First-principles data

| formula | symmetry | functional | result |
|---|---|---|---|
| Ta₂Zn₃Ga₁₄Ge | R3̄m, No. 166 | r²SCAN | cell volume V (hexagonal axes) 994.8 Å³; number of atoms in the cell 60 |
| LiZnN | F-43m | r²SCAN | volume of the unit cell 115.1 Å³; number of atoms in the cell 12 |
| InGa₂P₂As | Imm2, No. 44 | SOGGA | unit cell volume (12 atoms) 268.3 Å³; volume per atom 22.36 Å³ |
| ScHBrCl | P6₃mc, No. 186 | r2SCAN+rVV10 | volume of the conventional unit cell (8 atoms) 143.9 Å³; volume per atom 17.99 Å³ |